Simulation summary

RbHf6Ti9C12O6 in P-31m
functional: DFT-r2SCAN
unit cell volume: 438.6 Å³
number of formula units Z: 1
volume per atom: 12.90 Å³

Ti6Fe5Ga in Immm
functional: DFT-r2SCAN
cell volume V (Z = 2): 333.8 Å³

Y2CdCu3 intermetallic in P4mm
functional: DFT-PBEsol
unit cell volume (6 atoms): 110.7 Å³
volume per atom: 18.46 Å³

Ba3Sr2V4O15 in P-3m1
functional: PBE+U
unit cell volume: 314.2 Å³
number of atoms in the cell: 24
volume per atom: 13.09 Å³